Compound & Space group & Functional & Result \\
\hline
Hg$_2$S$_3$Te$_2$Zn$_3$ & No. 8 & HSE06 & volume of the conventional unit cell 509.0 Å³; number of formula units Z 2 \\
Y6InBiC2 & Fm-3m & r2SCAN & volume of the conventional unit cell (Z = 4) 946.5 Å³ \\
AuAg3 & C2/m & MACE-MPA-0 (machine-learned potential) & volume of the conventional unit cell 287.6 Å³; number of atoms in the cell 16 \\
C$_2$Ge$_7$Si$_3$ & No. 8 & PBE & volume of the conventional unit cell 448.6 Å³; number of formula units Z 2 \\
Cu$_2$SnZr & No. 194 & r2SCAN & volume of the conventional unit cell 134.9 Å³; number of formula units Z 2 \\
BiF$_{16}$Fe$_2$Sb$_3$ & No. 8 & r2SCAN & volume of the conventional unit cell 646.2 Å³; number of atoms in the cell 44 \\
Al$_2$CuRh & No. 225 & PET-OMat-S (machine-learned potential) & volume of the conventional unit cell 215.2 Å³; number of atoms in the cell 16 \\
CdK$_2$Pb & No. 63 & PET-MAD-S 1.6 (machine-learned potential) & volume of the conventional unit cell (16 atoms) 632.8 Å³; volume per atom 39.55 Å³ \\
K$_2$RuS$_2$ & No. 71 & r2SCAN+rVV10 & volume of the conventional unit cell (10 atoms) 242.9 Å³ \\
As$_6$Ga$_5$In & No. 25 & GFN1-xTB (tight binding) & volume of the conventional unit cell (12 atoms) 290.3 Å³ \\
CrGaS$_3$ & No. 12 & PBE & volume of the conventional unit cell (Z = 4) 379.2 Å³ \\
Mg$_2$P$_2$Pd$_5$ & No. 123 & PBEsol & volume of the conventional unit cell (9 atoms) 135.6 Å³ \\
Mg$_2$S$_3$SeZn$_2$ & No. 156 & PBE & volume of the conventional unit cell 179.9 Å³; number of formula units Z 1 \\
Ce$_3$K$_4$NaS$_8$ & No. 166 & r2SCAN+rVV10 & volume of the conventional unit cell (hexagonal axes) 1284 Å³; number of atoms in the cell 48 \\
AuLa$_2$OP$_2$ & No. 12 & r2SCAN+D3(BJ) & volume of the conventional unit cell 500.0 Å³; number of formula units Z 4 \\
SrAlGeH & P3m1 & r2SCAN & volume of the conventional unit cell 77.64 Å³; number of formula units Z 1 \\